| formula | space group | method | remark | result |
|---|---|---|---|---|
| Y3CuGeSe7 | P63 | r2SCAN + spin-orbit coupling | - | intrinsic electrical conductivity in the a direction divided by the relaxation time at 900 K 0.00086 ×10¹⁸ per Ω m s; conductivity-to-relaxation-time ratio (undoped, c direction, 900 K) 0.0015 ×10¹⁸ per Ω m s |
| trigonal CaMgCu₂Ge₂ | P3̄m1, No. 164 | r2SCAN | - | average Bader charge of Ca 1.39 e; average Bader charge of Mg 1.62 e; average Bader charge of Cu -0.51 e; average Bader charge of Ge -1.00 e |
| elpasolite Cs₂KBiF₆ | - | r2SCAN shifted to the HSE06 gap + spin-orbit coupling | - | photon energy at which the direct absorption coefficient reaches 10 μm⁻¹ 5.43 eV; optical absorption coefficient for vertical transitions at a wavelength of 589 nm 0.00 per μm; ideal solar cell efficiency η (thickness L = 0.5 μm, direct absorption) 0.0 % |
| orthorhombic V₃CP | Cmcm, No. 63 | r2SCAN | metallic, and in good metals electrons carry most of the heat | electronic thermal conductivity from the Wiedemann–Franz law at 300 K 14 W/mK; B/G 1.89; vl 8.35 km/s; transverse speed of sound 4.65 km/s; average elastic wave velocity vm 5.18 km/s; TD 690 K; minimum lattice thermal conductivity 2.0 W/mK |